1. Y3Se2S in Immm: phonons alone in PBEsol, at 300 K mean free path of electrons at 300 K 4.6 nm
2. tetragonal Cu<sub>2</sub>LiPd<sub>2</sub> in I4/mmm: phonons alone in r2SCAN, at 300 K mean free path of electrons at 300 K 34.7 nm
3. rhombohedral C<sub>3</sub>In<sub>2</sub>Ti<sub>5</sub> in R-3m: phonons alone in PBEsol, at 300 K mean free path of electrons at 300 K 16.1 nm
4. YZr5N4 in C2/m: phonons alone in r2SCAN, at 300 K mean free path of electrons at 300 K 4.3 nm, phonon-limited resistivity at 300 K 52.01 μΩ cm